Compound	Symmetry	Method	Result
Ra2MgSb2	Ibam	r2SCAN+rVV10	volume of the conventional unit cell (20 atoms) 797.6 Å³
cubic perovskite barium titanate	-	DFT-PBEsol	volume of the conventional unit cell (5 atoms) 63.14 Å³
tetragonal Sc-Ru-In compound ScRuIn	I4mm	DFT-r2SCAN	volume of the conventional unit cell (6 atoms) 108.5 Å³
B2 RuSc	-	PET-OMAD-S (machine-learned potential)	volume of the conventional unit cell (2 atoms) 31.68 Å³
hexagonal lithium antimonide	-	DFT-r2SCAN	volume of the conventional unit cell 157.8 Å³; number of atoms in the cell 8
Ti4S5	I4/m	GFN1-xTB (tight binding)	volume of the conventional unit cell (Z = 2) 310.3 Å³
tetragonal Ti-Ta-Rh-Cu compound Ti3Ta2Rh4Cu	P4mm	DFT-PBEsol	volume of the conventional unit cell (Z = 1) 146.8 Å³
tetragonal niobium molybdenum silicide NbMoSi4	P4/mmm	DFT (LDA)	volume of the conventional unit cell (Z = 1) 81.93 Å³; volume per atom 13.66 Å³
In4HgTe3	Cmmm	DFT-r2SCAN	volume of the conventional unit cell 482.3 Å³; number of atoms in the cell 16; volume per atom 30.14 Å³
ScTiRu	P-62m	DFT-PBEsol	volume of the conventional unit cell (Z = 3) 155.5 Å³
tetragonal hafnium gold arsenide Hf2AuAs4	P-4m2	DFT-r2SCAN	volume of the conventional unit cell 134.8 Å³; number of atoms in the cell 7
rutile hafnium oxide	-	revTPSS	volume of the conventional unit cell (6 atoms) 75.24 Å³; volume per atom 12.54 Å³
Cd4S3Se	Cm	DFT-PBEsol	volume of the conventional unit cell 410.2 Å³; number of atoms in the cell 16
cubic lithium bismuthide	-	DFT-PBE	volume of the conventional unit cell 302.8 Å³; number of formula units Z 4; volume per atom 18.93 Å³
rhombohedral gallium tantalum niobium sulfide Ga2TaNb2S6	R32	r2SCAN+rVV10	volume of the conventional unit cell (hexagonal axes) 678.1 Å³; number of formula units Z 3
tetragonal Cd2GeTe4	I-4	DFT-PBEsol	volume of the conventional unit cell (Z = 2) 447.3 Å³
monoclinic ScTaO4 (scandium tantalate)	C2/c	DFT-r2SCAN	volume of the conventional unit cell (24 atoms) 264.0 Å³; volume per atom 11.00 Å³
orthorhombic cadmium gadolinium platinum germanide CdGdPtGe2	F222	DFT-r2SCAN	volume of the conventional unit cell 391.5 Å³; number of atoms in the cell 20
tetragonal Ag-Au-Cu-In compound AgAuCu2In8	I4/mmm	DFT-HSE06	volume of the conventional unit cell (24 atoms) 542.9 Å³
trigonal magnesium cadmium mercury sulfide MgCdHg2S4	P3m1	DFT-PBEsol	volume of the conventional unit cell 196.0 Å³; number of atoms in the cell 8
TaNb2MoS8	Pmm2	rev-vdW-DF2	volume of the conventional unit cell 228.3 Å³; number of atoms in the cell 12; volume per atom 19.03 Å³
tetragonal Mg-Ir-Ga compound MgIr2Ga2	P4/mbm	DFT-PBEsol	volume of the conventional unit cell 150.8 Å³; number of atoms in the cell 10
monoclinic Ga19P7Se13	Cm	r2SCAN+rVV10	volume of the conventional unit cell (Z = 2) 1792 Å³; volume per atom 22.97 Å³
rhombohedral BaCa2(AsO4)2	R-3	DFT-r2SCAN	volume of the conventional unit cell (hexagonal axes, Z = 3) 527.3 Å³